Formula  Symmetry  Theory  Total DOS at the Fermi energy calculated with SOC [per eV per atom]  Cohesive energy Ec including the spin-orbit interaction [eV atom⁻¹]
Pt6FeTa2  C2/m  r2SCAN  0.44  6.19